## EuPO4 in P21/c
r²SCANh results
spin contribution to the Eu magnetic moment: 5.95 μ_B